Simulation summary

We ran DFT-r2SCAN on Y<sub>3</sub>AlS<sub>6</sub> (Cmc2<sub>1</sub>, no. 36) and found that its electron mass (along a) is 0.35 m_e, its electron mass (along b) is 1.8 m_e and its electron mass (along c) is 3.1 m_e.

We ran r2SCAN+rVV10 on BaWO<sub>4</sub>(101) [I4<sub>1</sub>/a]/SrZn<sub>2</sub>As<sub>2</sub>(0001) [P-3m1] and found that its work of separation is 0.55 J/m², its shortest distance across is 2.05 Å and its interface dipole is -1.65 eV.

When Zn<sub>2</sub>Ga<sub>6</sub>Al<sub>3</sub> (R-3m, no. 166) is calculated with DFT-r2SCAN, the mean Bader basin volume (Zn) is 15.2 Å³, the mean Bader basin volume (Ga) is 18.7 Å³ and the mean Bader basin volume (Al) is 13.6 Å³.

We ran DFT-r2SCAN on K<sub>2</sub>RbScI<sub>6</sub> (R3, no. 146) (with the lattice vectors of K<sub>2</sub>RbYI<sub>6</sub>) and found that its lowest optical phonon at the zone centre (negative if imaginary) is 28.20 cm⁻¹.

When Ga(SO<sub>4</sub>)F (C2/c, no. 15) is calculated with DFT-r2SCAN, the electrons per atom (filled shells, O 2p) is 4.8, the band centre from the valence band top (filled shells, O 2p) is -2.91 eV, the electrons per atom (filled shells, F 2p) is 5.6 and the band centre from the valence band top (filled shells, F 2p) is -3.23 eV.

When VWAuPt (Pmmm) (on the lattice of VWRhPt) is calculated with DFT-r2SCAN, the calculated band gap is 0.00 eV.

We ran DFT-HSE06 on Al<sub>2</sub>TiO<sub>5</sub> (Cmc2<sub>1</sub>, no. 36) and found that its calculated least direct gap is 5.11 eV and its calculated band gap with spin-orbit coupling is 5.03 eV.

We ran DFT-HSE06 on CaPdIrO<sub>6</sub> (P-31c, no. 163) and found that its electronic permittivity is 7.33, its refractive index is 2.71, its birefringence is 0.964, its reflectance below the gap is 0.212 and its electronic polarisability is 18.7 Å³ per formula unit.